Computed values

hexagonal ZnO(11-20)/rhombohedral Ba3As2O8(0001) heterojunction by r2SCAN+rVV10 with HSE06 band edges => E_v(ZnO) - E_v(Ba3As2O8) 1.04 eV, E_c(ZnO) - E_c(Ba3As2O8) -2.71 eV
C2/c Nb2O5(100) on R-3c LaAlO3(0001) by r2SCAN+rVV10 with HSE06 band edges => E_v(Nb2O5) - E_v(LaAlO3) 0.76 eV, E_c(Nb2O5) - E_c(LaAlO3) -0.37 eV
orthorhombic Ag2O3(110)/hexagonal Si3N4(10-10) heterojunction by r2SCAN+rVV10 with HSE06 band edges => E_v(Ag2O3) - E_v(Si3N4) 0.22 eV, E_c(Ag2O3) - E_c(Si3N4) -3.87 eV
cubic BaSnO3(110)/tetragonal CuBSe2(110) heterojunction by r2SCAN+rVV10 with HSE06 band edges => E_v(BaSnO3) - E_v(CuBSe2) -2.50 eV, E_c(BaSnO3) - E_c(CuBSe2) -2.26 eV
Ia-3 La2O3(110) on Cmce P(010) by r2SCAN+rVV10 with HSE06 band edges => E_v(La2O3) - E_v(P) -1.28 eV, E_c(La2O3) - E_c(P) 3.24 eV
chalcopyrite AgAlTe2(110)/monoclinic HfS3(001) heterojunction by r2SCAN+rVV10 with HSE06 band edges => E_v(AgAlTe2) - E_v(HfS3) 1.02 eV, E_c(AgAlTe2) - E_c(HfS3) 1.04 eV
chalcopyrite CaGeN2(101)/orthorhombic TlI(010) heterojunction by r2SCAN+rVV10 with HSE06 band edges => E_v(CaGeN2) - E_v(TlI) -0.42 eV
Fm-3m CeO2(111) on P63/m Si3N4(0001) by r2SCAN+rVV10 with HSE06 band edges => E_v(CeO2) - E_v(Si3N4) -1.99 eV, E_c(CeO2) - E_c(Si3N4) -4.30 eV